Calculated properties

r2SCAN meta-GGA gives Ca3Y4Te5Br8 [C2/m] a unit cell volume (Z = 2) of 1437 Å³.
PBE+D3(BJ) predicts that Al$_{3}$B$_{3}$N$_{4}$Sb$_{2}$ [Amm2, orthorhombic] has a cell volume V of 386.8 Å³ and a number of formula units Z of 2.